{"compound": "FePd (iron palladium)", "space_group": "#221", "method": "PBE", "remark": "not the ground state", "unit cell volume [Å³]": 28.34, "number of atoms in the cell": 2}
{"compound": "LiNbO3-type nickel titanium trioxide", "method": "r2SCAN+rVV10", "unit cell volume (hexagonal axes) [Å³]": 297.3, "number of atoms in the cell": 30, "volume per atom [Å³]": 9.910}
{"compound": "InBi2ScO6", "space_group": "#148", "method": "MACE-MPA-0 (machine-learned potential)", "unit cell volume (hexagonal axes) [Å³]": 448.6, "number of atoms in the cell": 30}
{"compound": "HgCoV2O7", "space_group": "C2", "method": "r2SCAN+U", "unit cell volume [Å³]": 290.8, "number of formula units Z": 2}
{"compound": "CuRuCoTi", "space_group": "#216", "method": "HSE06", "unit cell volume [Å³]": 214.9, "number of formula units Z": 4}
{"compound": "Cu2MgGe", "space_group": "#63", "method": "r2SCAN", "unit cell volume [Å³]": 244.0, "number of formula units Z": 4}
{"compound": "In2LiSbS2", "space_group": "#119", "method": "PET-OMat-S (machine-learned potential)", "unit cell volume (Z = 2) [Å³]": 328.9}
{"compound": "V", "space_group": "Im-3m", "method": "EAM (force field)", "unit cell volume (2 atoms) [Å³]": 27.82, "volume per atom [Å³]": 13.91}
{"compound": "Rh3LaB", "space_group": "#221", "method": "PBE", "unit cell volume (5 atoms) [Å³]": 78.37}
{"compound": "NiV2", "space_group": "#69", "method": "HSE06", "unit cell volume [Å³]": 143.9, "number of formula units Z": 4}
{"compound": "Cs2Si2S5", "space_group": "C2/c", "method": "r2SCAN+rVV10", "unit cell volume (72 atoms) [Å³]": 2161}
{"compound": "SnInAg6", "space_group": "#123", "method": "PBEsol", "unit cell volume [Å³]": 143.6, "number of formula units Z": 1}
{"compound": "Mo3TaS8", "space_group": "P-6m2", "method": "optB88-vdW", "unit cell volume (Z = 1) [Å³]": 223.9}
{"compound": "hexagonal trisodium phosphide", "space_group": "#194", "method": "PBEsol", "unit cell volume (8 atoms) [Å³]": 184.4}
{"compound": "LaBO3 (lanthanum orthoborate)", "space_group": "#167", "method": "r2SCAN+rVV10", "unit cell volume (hexagonal axes, Z = 6) [Å³]": 416.4}
{"compound": "CsCl-type RhYb", "method": "r2SCAN+rVV10", "unit cell volume [Å³]": 37.30, "number of formula units Z": 1}
{"compound": "Hf3Co3Cu4", "space_group": "P3m1", "method": "PBEsol", "unit cell volume (10 atoms) [Å³]": 141.7}
{"compound": "Al4Ta2Hf", "space_group": "#139", "method": "r2SCAN+SOC", "unit cell volume [Å³]": 241.1, "number of atoms in the cell": 14}
{"compound": "SnNi2", "space_group": "#227", "method": "PBEsol", "unit cell volume [Å³]": 327.1, "number of formula units Z": 8}
{"compound": "AlVO4 (aluminium orthovanadate)", "space_group": "#216", "method": "r2SCAN", "unit cell volume (24 atoms) [Å³]": 502.3}
{"compound": "Pd2Zn7MgO10", "space_group": "#115", "method": "r2SCAN", "unit cell volume (20 atoms) [Å³]": 239.4, "volume per atom [Å³]": 11.97}
{"compound": "PtPdOCl2", "space_group": "#15", "method": "MACE-MPA-0 (machine-learned potential)", "remark": "doubtful: it relaxed to a cell whose proportions differ from the given one's by over 8%", "unit cell volume [Å³]": 442.1, "number of atoms in the cell": 20}
{"compound": "CuMn2O4", "space_group": "I41/amd", "method": "r2SCAN", "unit cell volume (28 atoms) [Å³]": 286.7}
{"compound": "BiTaO4 (bismuth orthotantalate)", "space_group": "#141", "method": "SevenNet-0 (machine-learned potential)", "unit cell volume (24 atoms) [Å³]": 387.5, "volume per atom [Å³]": 16.14}
{"compound": "LiBiSSe", "space_group": "R3m", "method": "r2SCAN", "unit cell volume (hexagonal axes) [Å³]": 275.0, "number of formula units Z": 3}
{"compound": "NaTl (sodium thallide)", "space_group": "#227", "method": "LDA", "unit cell volume [Å³]": 391.9, "number of atoms in the cell": 16}
{"compound": "Pd10VHf", "space_group": "#12", "method": "PET-OMat-S (machine-learned potential)", "unit cell volume [Å³]": 370.0, "number of formula units Z": 2, "volume per atom [Å³]": 15.42}
{"compound": "AlAg2Sr2", "space_group": "#43", "method": "r2SCAN", "unit cell volume (Z = 8) [Å³]": 1098}
{"compound": "Al4Ca3Si2", "space_group": "#164", "method": "PBE", "unit cell volume (9 atoms) [Å³]": 201.7, "volume per atom [Å³]": 22.41}
{"compound": "Sr3ZnO4", "space_group": "Pm-3m", "method": "HSE03", "unit cell volume [Å³]": 125.2, "number of atoms in the cell": 8}
{"compound": "TiThO4", "space_group": "#141", "method": "r2SCAN+rVV10", "unit cell volume (24 atoms) [Å³]": 355.2}
{"compound": "NaCl-type scandium monoantimonide", "method": "MS1", "unit cell volume [Å³]": 203.4, "number of atoms in the cell": 8}